First-principles data

HSE06 run on KNpF6 (Fm-3m) finished: computed bandgap energy = 3.53 eV
HSE06 run on KAmS2 (R-3m) finished: computed bandgap energy = 1.40 eV
HISS run on AuZn2Al6 (P-62m), in the NiZn2Al6 lattice finished: computed bandgap energy = 0.00 eV
r2SCAN run on NaAlS2 (R-3m), in the AgAlS2 lattice finished: computed bandgap energy = 2.15 eV
HSE06 run on ordered W0.5Mo0.5O3 (Amm2) finished: computed bandgap energy = 2.74 eV
HSE06 run on MgTi2O2(AsO4)2 (P21/c) finished: computed bandgap energy = 5.12 eV
HISS run on ordered Si0.5Ge0.5 (C2/m) finished: computed bandgap energy = 1.33 eV [experimental value: Si0.5Ge0.5 (alloy, amorphous): optical gap = 1.43 eV (film, hydrogenated a-Si,Ge:H, about 50 at.% Ge, magnetron sputtered, Tauc plot)]
MGGAC run on Fe2Ir4Au3 (C2/m) finished: computed bandgap energy = 0.00 eV